| compound | space group | theory | r²SCAN-calculated energy gap at 300 K [eV] |
|---|---|---|---|
| Ga3AlP4 | P-43m | DFT (r2SCAN) | 1.76 |